Simulation summary

| formula | functional | remark | result |
|---|---|---|---|
| Ge₅P₁₅Te₄₅Se₃₅ glass (at.%) | r2SCAN+rVV10 | a learned potential made the glass; this method failed its lab check; its conductivities tend to be low | Allen–Feldman thermal conductivity κAF at T = 600 K 0.136 W/(m·K) |
| Sb₂₄Te₃₉Se₃₇ glass (at.%) | r2SCAN+rVV10 | a learned potential made the glass; this method failed its lab check; its conductivities tend to be low | Allen–Feldman thermal conductivity κAF at T = 600 K 0.156 W/(m·K) |
| Ge₂₃Sb₁₈Se₅₉ glass (at.%) | r2SCAN+rVV10 | a learned potential made the glass; this method failed its lab check; its conductivities tend to be low | Allen–Feldman thermal conductivity κAF at T = 600 K 0.161 W/(m·K) |
| BaO–ZrO₂–La₂O₃ glass (43.8 mol% BaO, 37.9 mol% ZrO₂, 18.3 mol% La₂O₃) | r2SCAN+rVV10 | a learned potential made the glass; this method failed its lab check; its conductivities tend to be low | Allen–Feldman thermal conductivity κAF at T = 100 K 0.363 W/(m·K); Allen–Feldman thermal conductivity κAF at T = 150 K 0.469 W/(m·K); Allen–Feldman thermal conductivity κAF at T = 200 K 0.540 W/(m·K); Allen–Feldman thermal conductivity κAF at T = 250 K 0.587 W/(m·K); Allen–Feldman thermal conductivity κAF at T = 400 K 0.657 W/(m·K); Allen–Feldman thermal conductivity κAF at T = 500 K 0.676 W/(m·K) |
| Si₀.₆Al₀.₄O₁.₀₆N₀.₅ glass | r2SCAN+rVV10 | a learned potential made the glass; this method failed its lab check; its conductivities tend to be low | Allen–Feldman thermal conductivity κAF at T = 100 K 0.482 W/(m·K); Allen–Feldman thermal conductivity κAF at T = 150 K 0.739 W/(m·K); Allen–Feldman thermal conductivity κAF at T = 200 K 0.930 W/(m·K); Allen–Feldman thermal conductivity κAF at T = 250 K 1.07 W/(m·K); Allen–Feldman thermal conductivity κAF at T = 400 K 1.32 W/(m·K); Allen–Feldman thermal conductivity κAF at T = 500 K 1.41 W/(m·K) |
| amorphous Zr67Ti33 oxide | r2SCAN+rVV10 | a learned potential made the glass; this method failed its lab check; its conductivities tend to be low | Allen–Feldman thermal conductivity κAF at T = 100 K 0.494 W/(m·K); Allen–Feldman thermal conductivity κAF at T = 150 K 0.720 W/(m·K); Allen–Feldman thermal conductivity κAF at T = 200 K 0.884 W/(m·K); Allen–Feldman thermal conductivity κAF at T = 250 K 0.999 W/(m·K); Allen–Feldman thermal conductivity κAF at T = 400 K 1.18 W/(m·K); Allen–Feldman thermal conductivity κAF at T = 500 K 1.24 W/(m·K) |
| amorphous Ge35Sb31Se25S9 | r2SCAN+rVV10 | a learned potential made the glass; this method failed its lab check; its conductivities tend to be low | Allen–Feldman thermal conductivity κAF at T = 100 K 0.158 W/(m·K); Allen–Feldman thermal conductivity κAF at T = 150 K 0.167 W/(m·K); Allen–Feldman thermal conductivity κAF at T = 200 K 0.171 W/(m·K); Allen–Feldman thermal conductivity κAF at T = 250 K 0.173 W/(m·K); Allen–Feldman thermal conductivity κAF at T = 400 K 0.175 W/(m·K); Allen–Feldman thermal conductivity κAF at T = 500 K 0.176 W/(m·K) |
| amorphous Ti61Ta28Nb6Ba5 oxide | r2SCAN+rVV10 | a learned potential made the glass; this method failed its lab check; its conductivities tend to be low | Allen–Feldman thermal conductivity κAF at T = 600 K 1.02 W/(m·K) |
| amorphous Si71P18Li11 oxide | r2SCAN+rVV10 | a learned potential made the glass; this method failed its lab check; its conductivities tend to be low | Allen–Feldman thermal conductivity κAF at T = 100 K 0.411 W/(m·K); Allen–Feldman thermal conductivity κAF at T = 150 K 0.567 W/(m·K); Allen–Feldman thermal conductivity κAF at T = 200 K 0.679 W/(m·K); Allen–Feldman thermal conductivity κAF at T = 250 K 0.760 W/(m·K); Allen–Feldman thermal conductivity κAF at T = 400 K 0.909 W/(m·K); Allen–Feldman thermal conductivity κAF at T = 500 K 0.963 W/(m·K) |
| ZrO₂–SiO₂–Ta₂O₅ glass (57.6 mol% ZrO₂, 37.7 mol% SiO₂, 4.7 mol% Ta₂O₅) | r2SCAN+rVV10 | a learned potential made the glass; this method failed its lab check; its conductivities tend to be low | Allen–Feldman thermal conductivity κAF at T = 100 K 0.397 W/(m·K); Allen–Feldman thermal conductivity κAF at T = 150 K 0.546 W/(m·K); Allen–Feldman thermal conductivity κAF at T = 200 K 0.653 W/(m·K); Allen–Feldman thermal conductivity κAF at T = 250 K 0.730 W/(m·K); Allen–Feldman thermal conductivity κAF at T = 400 K 0.863 W/(m·K); Allen–Feldman thermal conductivity κAF at T = 500 K 0.908 W/(m·K) |
| amorphous Zr62La38 oxide | r2SCAN+rVV10 | a learned potential made the glass; this method failed its lab check; its conductivities tend to be low | Allen–Feldman thermal conductivity κAF at T = 100 K 0.430 W/(m·K); Allen–Feldman thermal conductivity κAF at T = 150 K 0.593 W/(m·K); Allen–Feldman thermal conductivity κAF at T = 200 K 0.706 W/(m·K); Allen–Feldman thermal conductivity κAF at T = 250 K 0.784 W/(m·K); Allen–Feldman thermal conductivity κAF at T = 400 K 0.900 W/(m·K); Allen–Feldman thermal conductivity κAF at T = 500 K 0.934 W/(m·K) |
| La₂O₃–TiO₂ glass (34.2 mol% La₂O₃, 65.8 mol% TiO₂) | r2SCAN+rVV10 | a learned potential made the glass; this method failed its lab check; its conductivities tend to be low | Allen–Feldman thermal conductivity κAF at T = 100 K 0.405 W/(m·K); Allen–Feldman thermal conductivity κAF at T = 150 K 0.554 W/(m·K); Allen–Feldman thermal conductivity κAF at T = 200 K 0.662 W/(m·K); Allen–Feldman thermal conductivity κAF at T = 250 K 0.740 W/(m·K); Allen–Feldman thermal conductivity κAF at T = 400 K 0.865 W/(m·K); Allen–Feldman thermal conductivity κAF at T = 500 K 0.903 W/(m·K) |
| ZnO–SiO₂–WO₃ glass (51 mol% ZnO, 30 mol% SiO₂, 19 mol% WO₃) | r2SCAN+rVV10 | a learned potential made the glass; this method failed its lab check; its conductivities tend to be low | Allen–Feldman thermal conductivity κAF at T = 100 K 0.344 W/(m·K); Allen–Feldman thermal conductivity κAF at T = 150 K 0.434 W/(m·K); Allen–Feldman thermal conductivity κAF at T = 200 K 0.491 W/(m·K); Allen–Feldman thermal conductivity κAF at T = 250 K 0.531 W/(m·K); Allen–Feldman thermal conductivity κAF at T = 400 K 0.601 W/(m·K); Allen–Feldman thermal conductivity κAF at T = 500 K 0.626 W/(m·K) |
| ZrO₂–Ta₂O₅ glass (80.2 mol% ZrO₂, 19.8 mol% Ta₂O₅) | r2SCAN+rVV10 | a learned potential made the glass; this method failed its lab check; its conductivities tend to be low | Allen–Feldman thermal conductivity κAF at T = 600 K 1.08 W/(m·K) |
| Ge₄₀Se₂₆S₃₄ glass (at.%) | r2SCAN+rVV10 | a learned potential made the glass; this method failed its lab check; its conductivities tend to be low | Allen–Feldman thermal conductivity κAF at T = 100 K 0.164 W/(m·K); Allen–Feldman thermal conductivity κAF at T = 150 K 0.180 W/(m·K); Allen–Feldman thermal conductivity κAF at T = 200 K 0.187 W/(m·K); Allen–Feldman thermal conductivity κAF at T = 250 K 0.191 W/(m·K); Allen–Feldman thermal conductivity κAF at T = 400 K 0.196 W/(m·K); Allen–Feldman thermal conductivity κAF at T = 500 K 0.197 W/(m·K) |
| Ge₁₀Se₇₆S₁₄ glass (at.%) | r2SCAN+rVV10 | a learned potential made the glass; this method failed its lab check; its conductivities tend to be low | Allen–Feldman thermal conductivity κAF at T = 600 K 0.128 W/(m·K) |
| Ge₃₃Te₃₉Se₂₈ glass (at.%) | r2SCAN+rVV10 | a learned potential made the glass; this method failed its lab check; its conductivities tend to be low | Allen–Feldman thermal conductivity κAF at T = 600 K 0.139 W/(m·K) |
| amorphous Ti39Ta37Zr24 oxide | r2SCAN+rVV10 | a learned potential made the glass; this method failed its lab check; its conductivities tend to be low | Allen–Feldman thermal conductivity κAF at T = 600 K 1.03 W/(m·K) |
| Lu₂O₃–ZrO₂–Ta₂O₅ glass (33.1 mol% Lu₂O₃, 62.1 mol% ZrO₂, 4.8 mol% Ta₂O₅) | r2SCAN+rVV10 | a learned potential made the glass; this method failed its lab check; its conductivities tend to be low | Allen–Feldman thermal conductivity κAF at T = 600 K 0.905 W/(m·K) |
| Ge₂₃Sb₃₈S₃₉ glass (at.%) | r2SCAN+rVV10 | a learned potential made the glass; this method failed its lab check; its conductivities tend to be low | Allen–Feldman thermal conductivity κAF at T = 600 K 0.175 W/(m·K) |
| In₂₀Ge₂₁P₁₂Se₄₇ glass (at.%) | r2SCAN+rVV10 | a learned potential made the glass; this method failed its lab check; its conductivities tend to be low | Allen–Feldman thermal conductivity κAF at T = 100 K 0.181 W/(m·K); Allen–Feldman thermal conductivity κAF at T = 150 K 0.196 W/(m·K); Allen–Feldman thermal conductivity κAF at T = 200 K 0.202 W/(m·K); Allen–Feldman thermal conductivity κAF at T = 250 K 0.205 W/(m·K); Allen–Feldman thermal conductivity κAF at T = 400 K 0.209 W/(m·K); Allen–Feldman thermal conductivity κAF at T = 500 K 0.209 W/(m·K) |
| SnO₂–In₂O₃–SiO₂–Ga₂O₃ glass (65.5 mol% SnO₂, 11.7 mol% In₂O₃, 17.5 mol% SiO₂, 5.3 mol% Ga₂O₃) | r2SCAN+rVV10 | a learned potential made the glass; this method failed its lab check; its conductivities tend to be low | Allen–Feldman thermal conductivity κAF at T = 600 K 0.841 W/(m·K) |
| ZrO₂–TiO₂ glass (65 mol% ZrO₂, 35 mol% TiO₂) | r2SCAN+rVV10 | a learned potential made the glass; this method failed its lab check; its conductivities tend to be low | Allen–Feldman thermal conductivity κAF at T = 600 K 1.26 W/(m·K) |
| As₅Se₁₀S₈₅ glass (at.%) | r2SCAN+rVV10 | a learned potential made the glass; this method failed its lab check; its conductivities tend to be low | Allen–Feldman thermal conductivity κAF at T = 100 K 0.128 W/(m·K); Allen–Feldman thermal conductivity κAF at T = 150 K 0.136 W/(m·K); Allen–Feldman thermal conductivity κAF at T = 200 K 0.139 W/(m·K); Allen–Feldman thermal conductivity κAF at T = 250 K 0.141 W/(m·K); Allen–Feldman thermal conductivity κAF at T = 400 K 0.143 W/(m·K); Allen–Feldman thermal conductivity κAF at T = 500 K 0.144 W/(m·K) |